In3AlAs2Sb2 [Cmm2] by HISS+SOC → volume of the unit cell 473.0 Å³, number of formula units Z 2
Mn$_{2}$Pd$_{3}$Ag [P4/mmm] by r2SCAN meta-GGA → volume of the unit cell 91.14 Å³, number of formula units Z 1, volume per atom 15.19 Å³
Hf$_{3}$NbO$_{8}$ [I$\bar{4}$2m] by r2SCAN meta-GGA → volume of the conventional unit cell (24 atoms) 264.7 Å³
Zn$_{7}$S$_{5}$Se$_{2}$ [C2/m] by DFT (PBEsol) → volume of the unit cell (Z = 2) 464.4 Å³
half-Heusler TiRhBi by DFT-LDA → conventional cell volume 232.0 Å³, number of atoms in the cell 12, volume per atom 19.33 Å³
GaN [P63/mmc] by LAK → unit cell volume (Z = 2) 39.18 Å³, volume per atom 9.796 Å³
Ag3Ni3Sn2 [Pm] by DFT (PBEsol) → cell volume V 122.3 Å³, number of formula units Z 1
BaSb$_{2}$S$_{4}$ [Cc] by r²SCAN+rVV10 → cell volume V 772.5 Å³, number of formula units Z 4
SrGaB$_{2}$S$_{3}$O$_{3}$ [P1] by DFT (PBEsol) → unit-cell volume 151.0 Å³, number of formula units Z 1
Nd$_{2}$BeSb$_{4}$ [P$\bar{4}$m2] by r²SCAN+rVV10 → unit cell volume 182.6 Å³, number of atoms in the cell 7
Co$_{2}$Ni$_{2}$Cu [R$\bar{3}$m] by EAM (force field) → cell volume (hexagonal axes, Z = 3) 167.4 Å³
Fe2NiPd [P4/mmm] by EAM (force field) → cell volume V (4 atoms) 49.86 Å³, volume per atom 12.46 Å³